First-principles data

crystal & symmetry & system & theory & remark & result \\
\hline
AgCSO3F3 & R-3 & (11-20) surface, ending in half a plane of Ag2C2S2 over F & r2SCAN+rVV10 & - & surface energy γ 0.18 J/m^2 \\
WTeSe on PtSTe & - & - & r2SCAN+rVV10 with HSE06 band edges & this method failed a lab check: barrier for holes & valence band offset of PtSTe with respect to WTeSe 0.371 eV \\